compound & space group & functional & remark & highest zone-center phonon frequency [cm-1] \\
\hline
SrPd2Pt2Ag & Imm2 & r²SCAN & without LO-TO splitting & 246 \\
NASICON-type Zr2Na4Si3O12 & - & r²SCAN & without LO-TO splitting & 1079 \\